Computed values

Compound  Space group  Method  Result
BiSe4SnTl3  P3m1  r²SCAN  unit cell volume (Z = 1) 274.3 Å³
wurtzite-stannite copper zinc tin sulfide  -  PBEsol  unit cell volume (16 atoms) 311.8 Å³
Li3Ni2O6Ti  C2  r²SCAN+U  unit cell volume (Z = 2) 211.0 Å³; volume per atom 8.790 Å³
zinc-blende CdS  F-43m  Stillinger-Weber (force field)  unit cell volume 198.7 Å³; number of atoms in the cell 8; volume per atom 24.83 Å³
NaNbO4Zn  P3  r²SCAN  unit cell volume (21 atoms) 245.5 Å³
Na4O4Ru  I4/m  MACE-MPA-0 (machine-learned potential)  unit cell volume (18 atoms) 250.9 Å³; volume per atom 13.94 Å³
A15 IrMo3  -  HSE12  unit cell volume (Z = 2) 120.3 Å³
IrMgNbZn  F-43m  r²SCAN  unit cell volume (Z = 4) 249.8 Å³
Cs2FH  R-3m  PBE  unit cell volume (hexagonal axes) 366.4 Å³; number of formula units Z 3
GeMg2O6Ti  R3  PBEsol  unit cell volume (hexagonal axes, 30 atoms) 298.3 Å³
LaPd4Rh2  I4/mmm  r²SCAN-L  unit cell volume (14 atoms) 243.6 Å³
NaBeCl3  C2/m  r²SCAN0  unit cell volume 444.6 Å³; number of atoms in the cell 20; volume per atom 22.23 Å³
Al2O6SrTi  R32  SevenNet-0 (machine-learned potential)  unit cell volume (hexagonal axes) 311.8 Å³; number of formula units Z 3; volume per atom 10.39 Å³
Bi2Cu  I4/mcm  PBEsol  unit cell volume (12 atoms) 279.9 Å³
CoNiO6Pr2  R-3  r²SCAN  unit cell volume (hexagonal axes) 335.1 Å³; number of atoms in the cell 30
AlPS3Zn3  R3m  PBE  unit cell volume (hexagonal axes) 489.1 Å³; number of formula units Z 3
AsSeTi  C2/m  r²SCAN+rVV10  unit cell volume 212.2 Å³; number of atoms in the cell 12
Li4CuBr5  R3m  LDA  unit cell volume (hexagonal axes, Z = 3) 679.8 Å³
Ca2F2Li2SeTe  P4mm  r²SCAN+rVV10  unit cell volume 145.5 Å³; number of formula units Z 1
PbHgF4  Fddd  optB86b-vdW  unit cell volume (Z = 8) 769.0 Å³; volume per atom 16.02 Å³
BO6PSi  C2  r²SCAN  unit cell volume 419.0 Å³; number of atoms in the cell 36
hafnium diphosphide (HfP2)  Pnma  r²SCAN  unit cell volume 196.8 Å³; number of formula units Z 4; volume per atom 16.40 Å³
CuGa  Pnma  r²SCAN  unit cell volume (Z = 4) 109.9 Å³; volume per atom 13.74 Å³
Na5P3Si  P21/c  r²SCAN  unit cell volume (Z = 4) 750.2 Å³
CoCu10Ni5  Cmmm  r²SCAN  unit cell volume (32 atoms) 355.6 Å³; volume per atom 11.11 Å³
Hg2Zn3S3Te2  R3m  HSE06  unit cell volume (hexagonal axes) 772.6 Å³; number of atoms in the cell 30
anti-K2NiF4-type OSb2Sr4  -  PBE  unit cell volume (Z = 2) 436.0 Å³; volume per atom 31.14 Å³
sodium tetrafluoroscandate (NaScF4)  P3  PBEsol  unit cell volume 189.9 Å³; number of atoms in the cell 18
TiNi3SiGe  P-6m2  PET-MAD-S 1.6 (machine-learned potential)  unit cell volume 74.67 Å³; number of formula units Z 1
silver hexafluoroantimonate(V) (AgSbF6)  R-3  r²SCAN  unit cell volume (hexagonal axes, Z = 3) 379.2 Å³
Bi2GeTe4  R-3m  r²SCAN+rVV10  unit cell volume (hexagonal axes, Z = 3) 682.5 Å³
HfMo2O5  C2/m  r²SCAN  unit cell volume (96 atoms) 1217 Å³; volume per atom 12.68 Å³